DFT results

## Ca2CuZn2P3 [P63/mmc]
r²SCAN results
net magnetic moment per f.u.: 0.00 μB

## Co4Ni4Pd [I4/mmm]
r²SCAN results
magnetic moment per formula unit: 10.5 μB

## D019 CdMg<sub>3</sub>
r²SCAN results
net magnetic moment: 0.00 μB/formula unit

## monoclinic MnBaB<sub>2</sub>O<sub>5</sub> [P2<sub>1</sub>/c, no. 14]
r²SCAN+U results
total spin moment per formula unit: 0.00 μB

## monoclinic Cu<sub>3</sub>Ni<sub>6</sub>Ru<sub>4</sub>Co<sub>2</sub> [C2/m, no. 12]
r²SCAN results
remark: another spin order may be lower
total spin moment: 7.02 μB/formula unit

## trigonal Al<sub>2</sub>MgGe<sub>2</sub> [P-3m1, no. 164]
optB86b-vdW results
net magnetic moment: 0.00 μB per formula unit

## tetragonal MnKCs<sub>2</sub>F<sub>7</sub> [P4/mbm, no. 127]
PBE+U results
remark: another spin order may be lower
magnetic moment: 3.00 μB per formula unit

## tetragonal Be<sub>7</sub>Cu<sub>16</sub>SrSi<sub>8</sub>Te<sub>32</sub> [P-42m, no. 111]
HSEsol results
magnetic moment per formula unit: 0.00 μB

## monoclinic Cu<sub>5</sub>Mn [C2/m, no. 12]
r²SCAN results
net magnetic moment per f.u.: 4.12 μB

## rhombohedral BaZrB<sub>2</sub>O<sub>6</sub> [R-3, no. 148]
r²SCAN results
total magnetic moment: 0.00 μB/formula unit

## Fe3Ga [Immm]
TM results
magnetic moment: 7.10 μB/formula unit

## orthorhombic AuLaAs<sub>2</sub> [Pnma, no. 62]
r²SCAN+rVV10 results
net magnetic moment per f.u.: 0.00 μB

## hexagonal La<sub>2</sub>Sr<sub>3</sub>I<sub>6</sub>Br<sub>6</sub> [P6/m, no. 175]
r²SCAN+rVV10 results
net moment: 0.00 μB/formula unit

## monoclinic MgC<sub>2</sub>O<sub>4</sub> [P2<sub>1</sub>/c, no. 14]
HSE06 results
net magnetic moment: 0.00 μB/formula unit

## LaAlN2 [P21/c]
HSEsol results
magnetic moment: 0.00 μB/formula unit

## tetragonal ZnVZr [P4/nmm, no. 129]
r²SCAN results
net moment per formula unit: 0.00 μB

## CsMo3O8 [P-3m1]
r²SCAN+U results
total magnetic moment per formula unit: 0.00 μB

## Cu2MgGeSe4 [I-4]
r²SCAN+rVV10 results
magnetic moment: 0.00 μB/formula unit

## triclinic InNaF<sub>4</sub> [P1, no. 1]
r²SCAN results
magnetic moment: 0.00 μB per formula unit

## Ag3In(PO4)2 [C2/m]
r²SCAN results
net magnetic moment per f.u.: 0.00 μB

## orthorhombic GaCoFe<sub>14</sub> [Cmmm, no. 65]
WC results
total spin moment: 32.10 μB/formula unit

## cubic Rh<sub>3</sub>ScB [Pm-3m, no. 221]
r²SCAN results
magnetic moment: 0.00 μB/formula unit

## orthorhombic Co<sub>7</sub>Rh<sub>3</sub> [Amm2, no. 38]
HISS results
remark: another spin order may be lower
total spin moment: 15.92 μB/formula unit

## trigonal InZrB [P-3m1, no. 164]
r²SCAN results
magnetic moment per formula unit: 0.00 μB

## tetragonal FeNb<sub>4</sub>P [P4/mcc, no. 124]
r²SCAN results
total magnetic moment: 1.28 μB/formula unit

## tetragonal Cu<sub>3</sub>Ra<sub>2</sub>O<sub>4</sub>Br<sub>2</sub> [I4/mmm, no. 139]
r²SCAN+U results
magnetic moment: 1.00 μB per formula unit

## trigonal Pb<sub>2</sub>Rh<sub>2</sub>Mg [P-3m1, no. 164]
r²SCAN results
total spin moment per formula unit: 0.00 μB

## trigonal Hf<sub>2</sub>PtS<sub>5</sub> [P-3m1, no. 164]
r²SCAN+rVV10 results
net magnetic moment: 0.00 μB/formula unit

## tetragonal Ni<sub>5</sub>Fe<sub>2</sub>Mo [I4/mmm, no. 139]
r²SCAN results
remark: doubtful; another spin order may be lower
total spin moment per formula unit: 5.99 μB

## IrNiFe2Ag3 [Cm]
r²SCAN results
remark: another spin order may be lower
magnetic moment: 7.61 μB/formula unit

## CdGe6Te7 [Cm]
r²SCAN+rVV10 results
total magnetic moment: 0.00 μB per formula unit

## trigonal K<sub>4</sub>Rb<sub>2</sub>SeS<sub>2</sub> [P-3m1, no. 164]
HSE06 results
total magnetic moment per formula unit: 0.00 μB